{"formula": "Ag2CuTaS4", "sg": "Pmn21", "xc": "r²SCAN", "field gradient Vzz (Ag) [×10²¹ V/m²]": -4.36, "field gradient's asymmetry (Ag)": 0.97, "field gradient Vzz (Cu) [×10²¹ V/m²]": 1.86, "field gradient's asymmetry (Cu)": 0.07, "quadrupole coupling size (Cu) [MHz]": 9.90, "highest NQR line (Cu) [MHz]": 4.96}
{"formula": "LiLaTh2N4", "sg": "Cmcm", "xc": "r²SCAN", "field gradient Vzz (Li) [×10²¹ V/m²]": 0.20, "field gradient's asymmetry (Li)": 0.42, "quadrupole coupling size (Li) [MHz]": 0.197, "highest NQR line (Li) [MHz]": 0.101, "field gradient Vzz (La) [×10²¹ V/m²]": 10.9, "field gradient's asymmetry (La)": 0.43}
{"formula": "La2Pt3AuGa4", "sg": "P-4m2", "xc": "r²SCAN", "field gradient Vzz (La) [×10²¹ V/m²]": 5.52, "field gradient's asymmetry (La)": 0.18, "quadrupole coupling size (La) [MHz]": 27.5, "highest NQR line (La) [MHz]": 5.88}
{"formula": "TlPHS3", "sg": "C2/m", "xc": "r²SCAN", "field gradient Vzz (Tl) [×10²¹ V/m²]": 3.34, "field gradient's asymmetry (Tl)": 0.58, "field gradient Vzz (P) [×10²¹ V/m²]": -1.53, "field gradient's asymmetry (P)": 0.90, "field gradient Vzz (H) [×10²¹ V/m²]": 0.38, "field gradient's asymmetry (H)": 0.28}
{"formula": "HfTi4Nb2", "sg": "R-3m", "xc": "r²SCAN", "field gradient Vzz (Hf) [×10²¹ V/m²]": -12.6, "field gradient's asymmetry (Hf)": 0.00, "quadrupole coupling size (Hf) [MHz]": 1024, "highest NQR line (Hf) [MHz]": 219, "field gradient Vzz (Nb) [×10²¹ V/m²]": -0.09, "field gradient's asymmetry (Nb)": 0.00}
{"formula": "Sc3RhB7", "sg": "Cmcm", "xc": "r²SCAN", "field gradient Vzz (Rh) [×10²¹ V/m²]": 0.43, "field gradient's asymmetry (Rh)": 0.38}
{"formula": "YPd2Al2", "sg": "P4/nmm", "xc": "r²SCAN", "field gradient Vzz (Y) [×10²¹ V/m²]": 3.07, "field gradient's asymmetry (Y)": 0.00}
{"formula": "Na2MgSiO4", "sg": "Pc", "xc": "r²SCAN", "field gradient Vzz (Mg) [×10²¹ V/m²]": 0.33, "field gradient's asymmetry (Mg)": 0.33, "quadrupole coupling size (Mg) [MHz]": 1.58, "highest NQR line (Mg) [MHz]": 0.464, "field gradient Vzz (Si) [×10²¹ V/m²]": -0.184, "field gradient's asymmetry (Si)": 0.93}
{"formula": "LaPu2N4", "sg": "Cmc21", "xc": "r²SCAN", "field gradient Vzz (La) [×10²¹ V/m²]": -4.34, "field gradient's asymmetry (La)": 0.75, "quadrupole coupling size (La) [MHz]": 21.6, "highest NQR line (La) [MHz]": 4.36}
{"formula": "CaLa3GaSi3", "sg": "Pmm2", "xc": "r²SCAN", "field gradient Vzz (Ca) [×10²¹ V/m²]": -1.76, "field gradient's asymmetry (Ca)": 0.50, "quadrupole coupling size (Ca) [MHz]": 1.74, "highest NQR line (Ca) [MHz]": 0.363, "field gradient Vzz (Ga) [×10²¹ V/m²]": 4.20, "field gradient's asymmetry (Ga)": 0.08}
{"formula": "Cu2CdSnSe2S2", "sg": "C2", "xc": "r²SCAN", "field gradient Vzz (Cu) [×10²¹ V/m²]": -1.76, "field gradient's asymmetry (Cu)": 0.67, "quadrupole coupling size (Cu) [MHz]": 9.39, "highest NQR line (Cu) [MHz]": 5.03, "field gradient Vzz (Cd) [×10²¹ V/m²]": 1.10, "field gradient's asymmetry (Cd)": 0.29}
{"formula": "ZrPoO", "sg": "P4/nmm", "xc": "r2SCAN+rVV10", "field gradient Vzz (Zr) [×10²¹ V/m²]": 6.17, "field gradient's asymmetry (Zr)": 0.00, "quadrupole coupling size (Zr) [MHz]": 26.3, "highest NQR line (Zr) [MHz]": 7.88, "field gradient Vzz (Po) [×10²¹ V/m²]": -19.8, "field gradient's asymmetry (Po)": 0.00}
{"formula": "Zr2ZnAl3", "sg": "R-3m", "xc": "r²SCAN", "field gradient Vzz (Zr) [×10²¹ V/m²]": -1.08, "field gradient's asymmetry (Zr)": 0.00, "quadrupole coupling size (Zr) [MHz]": 4.61, "highest NQR line (Zr) [MHz]": 1.38, "field gradient Vzz (Zn) [×10²¹ V/m²]": 1.99, "field gradient's asymmetry (Zn)": 0.00}
{"formula": "Zr3As2P", "sg": "Immm", "xc": "r²SCAN", "field gradient Vzz (As) [×10²¹ V/m²]": -3.16, "field gradient's asymmetry (As)": 0.02, "quadrupole coupling size (As) [MHz]": 23.7, "highest NQR line (As) [MHz]": 11.9, "field gradient Vzz (P) [×10²¹ V/m²]": 1.78, "field gradient's asymmetry (P)": 0.22}
{"formula": "Na2ZnAsH", "sg": "P21/m", "xc": "r²SCAN", "field gradient Vzz (Zn) [×10²¹ V/m²]": 4.25, "field gradient's asymmetry (Zn)": 0.29, "quadrupole coupling size (Zn) [MHz]": 12.5, "highest NQR line (Zn) [MHz]": 3.70, "field gradient Vzz (As) [×10²¹ V/m²]": -4.66, "field gradient's asymmetry (As)": 0.39}
{"formula": "Ti3CoIr2GaAl2", "sg": "Amm2", "xc": "r²SCAN", "field gradient Vzz (Co) [×10²¹ V/m²]": 7.26, "field gradient's asymmetry (Co)": 0.27, "quadrupole coupling size (Co) [MHz]": 73.8, "highest NQR line (Co) [MHz]": 15.7, "field gradient Vzz (Ga) [×10²¹ V/m²]": 5.50, "field gradient's asymmetry (Ga)": 0.12}
{"formula": "YScS", "sg": "Pmmn", "xc": "r²SCAN", "field gradient Vzz (Y) [×10²¹ V/m²]": -3.24, "field gradient's asymmetry (Y)": 0.73, "field gradient Vzz (Sc) [×10²¹ V/m²]": 0.82, "field gradient's asymmetry (Sc)": 0.03, "quadrupole coupling size (Sc) [MHz]": 4.35, "highest NQR line (Sc) [MHz]": 0.931}
{"formula": "CdNiRhF6", "sg": "P-31c", "xc": "r2SCAN+U", "field gradient Vzz (Cd) [×10²¹ V/m²]": 5.51, "field gradient's asymmetry (Cd)": 0.16, "field gradient Vzz (Ni) [×10²¹ V/m²]": -1.52, "field gradient's asymmetry (Ni)": 0.05, "quadrupole coupling size (Ni) [MHz]": 5.96, "highest NQR line (Ni) [MHz]": 2.98}
{"formula": "SbN2Te2", "sg": "C2/m", "xc": "r2SCAN+rVV10", "field gradient Vzz (Sb) [×10²¹ V/m²]": 3.91, "field gradient's asymmetry (Sb)": 0.01, "quadrupole coupling size (Sb) [MHz]": 51.3, "highest NQR line (Sb) [MHz]": 15.4, "field gradient Vzz (N) [×10²¹ V/m²]": -11.5, "field gradient's asymmetry (N)": 0.01}
{"formula": "La8Rh2C", "sg": "C2/m", "xc": "r²SCAN", "field gradient Vzz (Rh) [×10²¹ V/m²]": -9.29, "field gradient's asymmetry (Rh)": 0.78, "field gradient Vzz (C) [×10²¹ V/m²]": -0.18, "field gradient's asymmetry (C)": 0.85}
{"formula": "β-Zn2V2O7", "xc": "r²SCAN", "field gradient Vzz (Zn) [×10²¹ V/m²]": 6.07, "field gradient's asymmetry (Zn)": 0.02, "quadrupole coupling size (Zn) [MHz]": 17.9, "highest NQR line (Zn) [MHz]": 5.37, "field gradient Vzz (V) [×10²¹ V/m²]": 7.09, "field gradient's asymmetry (V)": 0.17}
{"formula": "IrZn", "sg": "P-6m2", "xc": "r²SCAN", "field gradient Vzz (Zn) [×10²¹ V/m²]": -7.26, "field gradient's asymmetry (Zn)": 0.00, "quadrupole coupling size (Zn) [MHz]": 21.4, "highest NQR line (Zn) [MHz]": 6.42}
{"formula": "Ra2SrUO6", "sg": "P21/c", "xc": "r²SCAN", "field gradient Vzz (U) [×10²¹ V/m²]": -7.04, "field gradient's asymmetry (U)": 0.92}
{"formula": "WPd6Cu", "sg": "P4/mmm", "xc": "r²SCAN", "field gradient Vzz (W) [×10²¹ V/m²]": -0.42, "field gradient's asymmetry (W)": 0.00, "field gradient Vzz (Cu) [×10²¹ V/m²]": 1.06, "field gradient's asymmetry (Cu)": 0.00, "quadrupole coupling size (Cu) [MHz]": 5.62, "highest NQR line (Cu) [MHz]": 2.81}